MgCd2Te3 in Cc / HSE06 / unit cell volume 835.4 Å³ / number of formula units Z 4
Mg2Ge3O8 in C2/m / WC / unit cell volume (26 atoms) 275.4 Å³ / volume per atom 10.59 Å³
Cs3RbTe2 in P-4m2 / PET-MAD-S 1.6 (machine-learned potential) / unit cell volume 345.2 Å³ / number of formula units Z 1
LaBC in I4mm / SevenNet-0 (machine-learned potential) / unit cell volume 108.3 Å³ / number of formula units Z 2
TiTa2C3 in Immm / r2SCAN / unit cell volume 129.7 Å³ / number of formula units Z 2 / volume per atom 10.80 Å³
Li2VTe2 in P-4m2 / PBE / unit cell volume 133.6 Å³ / number of formula units Z 1
Ag3TaSe4 in P-43m / r2SCAN+rVV10 / unit cell volume 232.7 Å³ / number of atoms in the cell 8 / volume per atom 29.09 Å³
TiTaIn2 in P4/mmm / r2SCAN / unit cell volume (4 atoms) 76.41 Å³
RbMnCl4 in P2_1/c / r2SCAN+U+rVV10 / unit cell volume (Z = 4) 659.3 Å³ / volume per atom 27.47 Å³
SbNO in Cc / PBEsol / unit cell volume 242.0 Å³ / number of formula units Z 4
In2Al2PSb3 in R3m / r2SCAN / unit cell volume (hexagonal axes) 715.2 Å³ / number of formula units Z 3 / volume per atom 29.80 Å³
CsRb2K2H5 in C2/m / PBEsol / unit cell volume (20 atoms) 506.8 Å³